Computed values

We ran r2SCAN on CePt3Si (P4mm) and found that its 3p orbital population per Si atom (occupied states) is 2.7 and its normalized first moment of the occupied Si 3p projected density of states about E_F is -4.66 eV.
When Fe3PdAs8 (P2/m) is calculated with r2SCAN, the 3d orbital population per Fe atom (occupied states) is 7.0, the normalized first moment of the occupied Fe 3d projected density of states about E_F is -1.90 eV, the 4d orbital population per Pd atom (occupied states) is 9.0, the normalized first moment of the occupied Pd 4d projected density of states about E_F is -4.19 eV, the 4s orbital population per As atom (occupied states) is 1.7 and the normalized first moment of the occupied As 4s projected density of states about E_F is -11.15 eV.